DFT results

With PBEsol, we obtain for tetragonal YTi2Fe3 (space group #123) a cell volume V of 83.85 Å³, a number of formula units Z of 1 and a volume per atom of 13.98 Å³.

With r2SCAN+rVV10, we obtain for monoclinic UCuSb2 (space group #11) a cell volume V (8 atoms) of 183.7 Å³.

Calculations on tetragonal HgZn3S4 (space group #121) with r2SCAN+rVV10 yield a cell volume V of 331.4 Å³, a number of formula units Z of 2 and a volume per atom of 20.71 Å³.

With r2SCAN, we obtain for rhombohedral CaSn2(OH)6 (space group #148) a cell volume V (hexagonal axes) of 579.6 Å³ and a number of atoms in the cell of 45.

Calculations on hexagonal CaNi2Zn3 (space group #191) with r2SCAN yield a cell volume V of 276.7 Å³, a number of atoms in the cell of 18 and a volume per atom of 15.37 Å³.

With SevenNet-0 (machine-learned potential), we obtain for minium (Pb3O4) a cell volume V (Z = 4) of 553.4 Å³.

With r2SCAN, we obtain for orthorhombic CaYRh2O6 (space group #38) a cell volume V of 221.4 Å³, a number of atoms in the cell of 20 and a volume per atom of 11.07 Å³.

Calculations on monoclinic MnPd8Pt2 (space group #12) with r2SCAN yield a cell volume V of 328.9 Å³ and a number of atoms in the cell of 22.

With MACE-MPA-0 (machine-learned potential), we obtain for cubic MgTaIrZn (space group #216) a cell volume V (16 atoms) of 254.2 Å³.

Calculations on trigonal BaLaZnIn3 (space group #156) with MACE-MPA-0 (machine-learned potential) yield a cell volume V of 182.3 Å³, a number of formula units Z of 1 and a volume per atom of 30.38 Å³.

Calculations on RhSn2 (space group I4/mcm) with r2SCAN0 yield a cell volume V of 229.2 Å³, a number of atoms in the cell of 12 and a volume per atom of 19.10 Å³.

Calculations on cubic KNbI6 (space group #216) with r2SCAN+rVV10 yield a cell volume V of 1422 Å³ and a number of atoms in the cell of 32.

With HSE06, we obtain for CsCdBr3 (space group P63/mmc) a cell volume V of 367.4 Å³, a number of atoms in the cell of 10 and a volume per atom of 36.74 Å³.

Calculations on trigonal KB2O3F (space group #143) with r2SCAN yield a cell volume V (7 atoms) of 81.41 Å³.

With r2SCAN+D3(BJ)-ATM, we obtain for hexagonal HfCu2Al (space group #194) a cell volume V of 118.4 Å³ and a number of formula units Z of 2.

With PET-OMat-S+D3(BJ) (machine-learned potential), we obtain for monoclinic Mo4S4SeTe3 (space group #6) a cell volume V of 247.8 Å³, a number of formula units Z of 1 and a volume per atom of 20.65 Å³.

Calculations on trigonal SrMgCu2Zn2 (space group #164) with HSE12s yield a cell volume V of 122.9 Å³ and a number of formula units Z of 1.

With PET-OMAD-S+D3(BJ) (machine-learned potential), we obtain for rock-salt MgS (space group Fm-3m) a cell volume V of 133.6 Å³ and a number of atoms in the cell of 8.

Calculations on SrIrBe (space group P4/nmm) with r2SCAN+rVV10 yield a cell volume V (6 atoms) of 116.9 Å³.

With r2SCAN+D4, we obtain for YCo3B2 (space group P6/mmm) a cell volume V (Z = 1) of 63.90 Å³.

Calculations on CoNiSi2 (space group P21) with MACE-MPA-0 (machine-learned potential) yield a cell volume V of 87.36 Å³ and a number of formula units Z of 2.

Calculations on monoclinic VOF (space group #11) with r2SCAN+U+rVV10 yield a cell volume V of 60.00 Å³ and a number of formula units Z of 2.

Calculations on trigonal Al3PSb2 (space group #156) with PBE yield a cell volume V of 161.1 Å³ and a number of formula units Z of 1.

Calculations on La2AuAg3 (space group Pmm2) with OFR2 yield a cell volume V (Z = 1) of 142.0 Å³ and a volume per atom of 23.66 Å³.